Simulation summary

* KNbS₃ (R3̄, no. 148): MACE-MPA-0 (machine-learned potential) unit-cell volume (hexagonal axes, 30 atoms) 806.2 Å³
* Ir₂ZnSi (P4/mmm, no. 123): DFT (PBEsol) unit-cell volume 52.93 Å³, number of formula units Z 1
* epsilon-niobium nitride (P6₃/mmc, no. 194): r2SCAN meta-GGA unit-cell volume 86.88 Å³, number of atoms in the cell 8
* Fe4Co3 (I4/mmm): r2SCAN meta-GGA unit-cell volume 160.6 Å³, number of atoms in the cell 14, volume per atom 11.47 Å³
* KNaLaNbO₅ (P4/nmm, no. 129): HSE06 hybrid DFT unit-cell volume 278.5 Å³, number of formula units Z 2
* CsAgCl2 (Cmcm): r2SCAN meta-GGA unit-cell volume 481.0 Å³, number of atoms in the cell 16
* KNbB₂O₆ (Cc, no. 9): r2SCAN meta-GGA unit-cell volume 532.0 Å³, number of formula units Z 4
* Hf2Zr3N5 (I4/mmm): DFT-LDA unit-cell volume 228.8 Å³, number of formula units Z 2
* stibnite-type bismuth sulfide: HSE06+D3 unit-cell volume 502.0 Å³, number of atoms in the cell 20
* ordered Ga₀.₅Al₀.₅Sb₀.₂₅P₀.₂₅As₀.₅ (Ama2, no. 40): r2SCAN meta-GGA unit-cell volume 756.3 Å³, number of atoms in the cell 32, volume per atom 23.63 Å³
* LuB (P2₁/m, no. 11): DFT (PBEsol) unit-cell volume 63.87 Å³, number of formula units Z 2
* Ba₂Ac₃As₄ (P3̄m1, no. 164): r2SCAN meta-GGA unit-cell volume 357.1 Å³, number of atoms in the cell 9, volume per atom 39.68 Å³
* Li2In2TeS3 (C2): r2SCAN+rVV10 unit-cell volume 395.2 Å³, number of formula units Z 2
* In₅As₄Sb (I4̄m2, no. 119): PET-OMat-S (machine-learned potential) unit-cell volume 619.8 Å³, number of formula units Z 2
* Ag3Bi2SbS6 (P-3m1): PET-OMat-S (machine-learned potential) unit-cell volume (12 atoms) 266.6 Å³
* PbCuScSe2S (Cmcm): r2SCAN meta-GGA unit-cell volume (24 atoms) 514.8 Å³
* Sr₃Pt₂Al₉ (Immm, no. 71): r2SCAN meta-GGA unit-cell volume (Z = 2) 592.2 Å³, volume per atom 21.15 Å³
* EuGa₂Se₄ (Fddd, no. 70): vdW-DF2 unit-cell volume (Z = 32) 6552 Å³
* BaSi (barium monosilicide) (Cmcm, no. 63): MACE-MPA-0 (machine-learned potential) unit-cell volume (Z = 4) 252.9 Å³
* RhIrPt₂ (F222, no. 22): DFT (PBEsol) unit-cell volume 230.0 Å³, number of formula units Z 4
* Cu2GaAlSe4 (Fmm2): PET-OMat-S (machine-learned potential) unit-cell volume 716.0 Å³, number of atoms in the cell 32
* Zr₃Pt₃Sb₄ (I4̄3d, no. 220): r2SCAN meta-GGA unit-cell volume (40 atoms) 843.2 Å³
* LiY3Pd2Zn2 (R-3m): SevenNet-0 (machine-learned potential) unit-cell volume (hexagonal axes) 537.2 Å³, number of formula units Z 3
* Dy₂Mn₃Co₇ (P3̄m1, no. 164): r2SCAN meta-GGA unit-cell volume 170.0 Å³, number of atoms in the cell 12